DFT results

With DFT-r2SCAN, we obtain for a (112) slab of CaZn₂Al₂ in I4/mmm (Zn-terminated, with CaAl₂ beneath) a scalar surface stress ½ Tr f (positive if tensile) of 0.7 N/m. With DFT-r2SCAN, we obtain for a (100) slab of B19 TiAu martensite (TiAu-terminated, with TiAu beneath) a scalar surface stress ½ Tr f (positive if tensile) of 1.7 N/m. Calculations on a (001) slab of Sc₄SbTe₄ in C2/m (Te-terminated, with Sc, Te and Sc beneath) with r2SCAN+rVV10 yield a scalar surface stress ½ Tr f (positive if tensile) of 0.3 N/m. With DFT-r2SCAN, we obtain for the (10-12) surface of YHf2N3 in P-3m1 (ending in YHf2N3 over YHf2N3) a scalar surface stress ½ Tr f (positive if tensile) of 3.5 N/m. With DFT-r2SCAN, we obtain for a (101) slab of W₃P in I4̄2m (terminated by half a layer of P, with W beneath) a scalar surface stress ½ Tr f (positive if tensile) of 2.9 N/m. With DFT-r2SCAN, we obtain for a (210) slab of tetragonal barium titanate in P4mm (terminated by half a layer of BaO, with TiO₂ beneath) a scalar surface stress ½ Tr f (positive if tensile) of -0.5 N/m. Calculations on a (001) slab of ThOs₂B₂ in Fddd (Os-terminated, with ThB₂ beneath) with DFT-r2SCAN yield a scalar surface stress ½ Tr f (positive if tensile) of 1.0 N/m. Calculations on a (100) slab of cubic Laves phase yttrium dialuminide (terminated by half a layer of Al, with Y beneath) with DFT-r2SCAN yield a scalar surface stress ½ Tr f (positive if tensile) of 1.7 N/m. Calculations on a (001) slab of TaTe₅ in Cmcm (Te-terminated, with Te and TaTe beneath) with r2SCAN+rVV10 yield a scalar surface stress ½ Tr f (positive if tensile) of 0.7 N/m. Calculations on the (111) surface of ZrW2 in Fd-3m (ending in half a plane of W over Zr) with DFT-r2SCAN yield a scalar surface stress ½ Tr f (positive if tensile) of 2.0 N/m. Calculations on the (01-2) surface of C7H7NO5U in P-1 (ending in H (out of O2H3) over O2H2 (out of O2H3) and C) with r2SCAN+rVV10 yield a scalar surface stress ½ Tr f (positive if tensile) of 0.1 N/m. With r2SCAN+rVV10, we obtain for a (001) slab of C₁₄H₁₆CdN₂O₆S in C2/c (H-terminated, with 2 O beneath) a scalar surface stress ½ Tr f (positive if tensile) of 0.2 N/m. With DFT-r2SCAN, we obtain for a (111) slab of La₃Sn in Pm3̄m (La₃Sn-terminated, with La₃Sn beneath) a scalar surface stress ½ Tr f (positive if tensile) of 0.8 N/m. Calculations on a (001) slab of LaNiSb₂ in P4/nmm (terminated by half a layer of Sb, with La beneath) with DFT-r2SCAN yield a scalar surface stress ½ Tr f (positive if tensile) of 0.3 N/m. Calculations on the (001) surface of LaSe2 in P21/c (ending in LaSe2 over LaSe2, LaSe2, LaSe2 and LaSe) with r2SCAN+rVV10 yield a scalar surface stress ½ Tr f (positive if tensile) of 0.0 N/m. With DFT-r2SCAN, we obtain for a (110) slab of Zr₂Co in I4/mcm (terminated by half a layer of Zr, with Zr beneath) a scalar surface stress ½ Tr f (positive if tensile) of 1.8 N/m. With r2SCAN+rVV10, we obtain for a (100) slab of rock salt yttrium antimonide in Fm3̄m (YSb-terminated, with YSb beneath) a scalar surface stress ½ Tr f (positive if tensile) of 1.2 N/m. With r2SCAN+rVV10, we obtain for a (001) slab of Sb₂Te₃ (antimony telluride) in C2/m (terminated by 2 Te, with Sb beneath) a scalar surface stress ½ Tr f (positive if tensile) of 0.2 N/m. Calculations on a (0001) slab of InGeTe₂ in R3̄m (terminated by half a layer of Ge, with Te beneath) with r2SCAN+rVV10 yield a scalar surface stress ½ Tr f (positive if tensile) of 0.3 N/m. Calculations on a (110) slab of CsCl-type ScRh (ScRh-terminated, with ScRh beneath) with DFT-r2SCAN yield a scalar surface stress ½ Tr f (positive if tensile) of 2.3 N/m. Calculations on the (103) surface of YPt5Al2 in I4/mmm (ending in half a plane of Y over Pt) with DFT-r2SCAN yield a scalar surface stress ½ Tr f (positive if tensile) of 2.5 N/m. With DFT-r2SCAN, we obtain for a (010) slab of BaBiO₂Cl in Cmcm (Cl-terminated, with Ba beneath) a scalar surface stress ½ Tr f (positive if tensile) of -0.3 N/m. With DFT-r2SCAN, we obtain for a (110) slab of Nb₆O in C2/m (terminated by half a layer of O, with Nb beneath) a scalar surface stress ½ Tr f (positive if tensile) of 2.2 N/m. Calculations on a (101) slab of Zr₂Cr₄Si₅ in Ibam (Si-terminated, with Zr and Si beneath) with DFT-r2SCAN yield a scalar surface stress ½ Tr f (positive if tensile) of 0.7 N/m.